According to r²SCAN, Gd₃Lu₁₃O₂₄ in C2 has an energy above hull of 6 meV/atom, a cohesive energy of 7.24 eV/atom and a density of 9.13 g/cm³.
According to r2SCAN+rVV10, Hg₃SnTe₂Cl₆ in C2/m has an energy above hull of 0.0 meV/atom, a cohesive energy of 2.37 eV/atom, a density of 5.62 g/cm³ and a formation energy with spin-orbit coupling of -0.813 eV/atom.
At the r2SCAN+U level, CuGa2O4 in I41/amd shows an energy above hull of 51 meV/atom and a density of 6.20 g/cm³. Experimentally, CuGa2O4 (spinel, Fd-3m) has a density of 6.17 g/cm³ (X-ray density).
At the r2SCAN+rVV10 level, Cs₂ThBr₄Cl₂ in C2/m shows an energy above hull of 6 meV/atom, a cohesive energy of 4.07 eV/atom, a density of 4.54 g/cm³ and a formation energy with spin-orbit coupling of -2.241 eV/atom.
According to r2SCAN+rVV10, LiPmTe₂ in R3̄m (remark: 4f levels left out) has an energy above hull of 0.0 meV/atom, a density of 5.68 g/cm³ and a formation energy with spin-orbit coupling of -1.517 eV/atom.
At the r²SCAN level, Cu₂CdO₄ in I4₁/a shows an energy above hull of 0.0 meV/atom, a cohesive energy of 3.76 eV/atom and a density of 6.76 g/cm³.
According to r²SCAN, NbP₂O₇ (niobium pyrophosphate) in P2₁ has an energy above hull of 16 meV/atom, a cohesive energy of 5.80 eV/atom and a density of 3.14 g/cm³.
At the r²SCAN level, bixbyite Al2O3 in Ia-3 shows an energy above hull of 40 meV/atom, a cohesive energy of 6.41 eV/atom and a density of 3.86 g/cm³. Measurements on Al2O3 (phase not stated) find a cohesive energy of 728.32 kcal/mol (0 K). Measurements on Al2O3 (sapphire, R-3c) find a density of 3.98 g/cm³ (293 K).
According to r2SCAN+rVV10, OsO₂F₃ in Pc has an energy above hull of 22 meV/atom, a cohesive energy of 4.37 eV/atom, a density of 6.03 g/cm³ and a formation energy with spin-orbit coupling of -1.553 eV/atom.
According to r2SCAN+rVV10, CuHg2GaTe4 in I-4 has an energy above hull of 0.0 meV/atom, a cohesive energy of 2.57 eV/atom, a density of 7.11 g/cm³ and a formation energy with spin-orbit coupling of -0.245 eV/atom.
At the r²SCAN level, Li₆MgO₄ in P4₂/nmc shows an energy above hull of 19 meV/atom, a cohesive energy of 4.19 eV/atom and a density of 2.21 g/cm³.
According to r2SCAN+rVV10, Pb₅Bi₂Po₂S₆ in P3̄m1 has an energy above hull of 2 meV/atom, a cohesive energy of 3.46 eV/atom, a density of 8.04 g/cm³ and a formation energy with spin-orbit coupling of -0.418 eV/atom.
At the r2SCAN+rVV10 level, Tl₃Ac₂NpTe₆ in C2/m shows an energy above hull of 21 meV/atom, a cohesive energy of 4.11 eV/atom and a density of 7.45 g/cm³.
At the r2SCAN+U level, KFe(CO3)2 in R-3 shows an energy above hull of 0.0 meV/atom and a density of 2.92 g/cm³.
According to r2SCAN+rVV10, MgHgSn2P4 in I-4 has an energy above hull of 43 meV/atom, a cohesive energy of 3.16 eV/atom, a density of 4.88 g/cm³ and a formation energy with spin-orbit coupling of -0.213 eV/atom.
At the r2SCAN+rVV10 level, K₂CdGeTe₄ in I4̄2m shows an energy above hull of 0.0 meV/atom, a cohesive energy of 2.88 eV/atom, a density of 4.91 g/cm³ and a formation energy with spin-orbit coupling of -0.723 eV/atom.
According to r2SCAN+rVV10, KRaTaS₄ in P2₁/m has an energy above hull of 19 meV/atom, a cohesive energy of 4.98 eV/atom, a density of 4.48 g/cm³ and a formation energy with spin-orbit coupling of -1.662 eV/atom.
According to r2SCAN+rVV10, RbAuNpTe₃ in Cmcm has an energy above hull of 0.0 meV/atom, a cohesive energy of 3.84 eV/atom, a density of 7.52 g/cm³ and a formation energy with spin-orbit coupling of -0.975 eV/atom.
At the r²SCAN level, LiSr₂Co₂N₃ in C2/c shows an energy above hull of 0.0 meV/atom, a cohesive energy of 4.20 eV/atom and a density of 4.81 g/cm³.
According to r2SCAN+rVV10, Rb₃Pm₂TmTe₆ in C2/m (remark: 4f levels left out) has an energy above hull of 2 meV/atom and a density of 5.46 g/cm³.
At the r²SCAN level, KCN (potassium cyanide) in Cc shows an energy above hull of 123 meV/atom, a cohesive energy of 4.79 eV/atom and a density of 1.60 g/cm³. When KCN (Fm-3m) is measured, the density is 1520 kg/m³ (289 K).
According to r²SCAN, K6Cu2O5 in C2/m has an energy above hull of 52 meV/atom, a cohesive energy of 3.25 eV/atom and a density of 2.94 g/cm³.
At the r²SCAN level, Y₂GeWO₈ in I4̄ shows an energy above hull of 0.0 meV/atom, a cohesive energy of 6.54 eV/atom, a density of 6.52 g/cm³ and a formation energy with spin-orbit coupling of -2.968 eV/atom.
According to r2SCAN+rVV10, Ba₄OBr₆ in P6₃mc has an energy above hull of 0.0 meV/atom, a cohesive energy of 4.55 eV/atom and a density of 4.78 g/cm³.